{"formula": "CuCoNiF6", "sg": "P42nm", "xc": "PBE+U", "volume of the unit cell [Å³]": 210.8, "number of atoms in the cell": 18, "volume per atom [Å³]": 11.71}
{"formula": "AgCrO2 (silver chromite)", "sg": "C2/m", "xc": "SevenNet-0 (machine-learned potential)", "unit cell volume (8 atoms) [Å³]": 101.3}
{"formula": "ZB indium(III) phosphide", "xc": "PET-OMAD-S (machine-learned potential)", "volume of the conventional unit cell [Å³]": 203.4, "number of formula units Z": 4}
{"formula": "PbLaGaS4", "sg": "P21", "xc": "r2SCAN", "unit cell volume [Å³]": 369.7, "number of atoms in the cell": 14, "volume per atom [Å³]": 26.41}
{"formula": "LaPdPb", "sg": "P-6m2", "xc": "PBEsol", "cell volume V (Z = 1) [Å³]": 74.79}
{"formula": "Ta2O2(Se2O5)(SeO3)2", "sg": "Pc", "xc": "r2SCAN+rVV10", "unit cell volume (Z = 2) [Å³]": 528.6, "volume per atom [Å³]": 13.91}
{"formula": "bixbyite scandia", "xc": "rigid-ion Morse (force field)", "volume of the unit cell [Å³]": 962.9, "number of formula units Z": 16}
{"formula": "Ba2PtAu", "sg": "Amm2", "xc": "HSE12s", "unit cell volume (8 atoms) [Å³]": 257.4}